According to strained cells' stresses (r2SCAN), gamma-N5P3 has a longitudinal modulus used as AMSET input of 318 GPa.
At the r2SCAN level, rhombohedral CaMgO6Sn2 in R3 (temperature: 300, carriers: electrons, doping: 19) shows a longitudinal modulus used as AMSET input of 237 GPa.
At the strained cells' stresses (r2SCAN+rVV10) level, tetragonal CdTe2Zn in I-42d shows a longitudinal modulus used as AMSET input of 72 GPa.
According to strained cells' stresses (r2SCAN+rVV10), sulvanite Cu3NbS4 in P-43m (temperature: 600, bands: hse06, carriers: electrons, doping: 21) has a longitudinal modulus used as AMSET input of 85 GPa.
At the strained cells' stresses (r2SCAN+rVV10) level, monoclinic AlBr2I in Cm (temperature: 300, carriers: holes, doping: 19) shows a longitudinal modulus used as AMSET input of 33 GPa.
At the strained cells' stresses (r2SCAN) level, MgZnO2 in I41/amd (temperature: 300, bands: hse06, carriers: holes, doping: 19) shows a longitudinal modulus used as AMSET input of 314 GPa.
According to r2SCAN, trigonal BeLiPSi2 in P3m1 (temperature: 300, carriers: holes, doping: 19) has a longitudinal modulus used as AMSET input of 180 GPa.
At the strained cells' stresses (r2SCAN) level, zinc blende CdS in F-43m shows a longitudinal modulus used as AMSET input of 83 GPa.
At the strained cells' stresses (r2SCAN+rVV10) level, orthorhombic Br2Pd in Pnnm (temperature: 600, carriers: electrons, doping: 21) shows a longitudinal modulus used as AMSET input of 29 GPa.